Simulation summary

formula; space group; method; result
tin(II) sulfide; P3m1; r2SCAN+SOC; "spin-splitting energy ΔE (VB) 6 meV; coefficient α of the SOC-induced valence-band spin splitting 0.06 eV Å; conduction-electron spin splitting 160 meV"
C6H6N4Ni; Pbcn; r2SCAN+rVV10; "average QTAIM charge of Ni 0.97 e; average QTAIM charge of C 0.60 e; average QTAIM charge of N -1.29 e; average QTAIM charge of H 0.09 e"